When tetragonal Ir2SrGe2 in I4/mmm is calculated with BLYP, the unit cell volume (Z = 2) is 209.0 Å³. When tetragonal IrTi2B2 in P4/mbm is calculated with SevenNet-0 (machine-learned potential) (remark: doubtful: it relaxed to a cell whose proportions differ from the given one's by over 8%), the unit-cell volume is 112.3 Å³ and the number of atoms in the cell is 10. We ran r2SCAN on tetragonal FeAg2GeS4 in I-42m and found that its unit cell volume (16 atoms) is 341.9 Å³. When tetragonal In3SrGe in I4mm is calculated with r2SCAN, the volume of the conventional unit cell is 277.4 Å³, the number of formula units Z is 2 and the volume per atom is 27.74 Å³.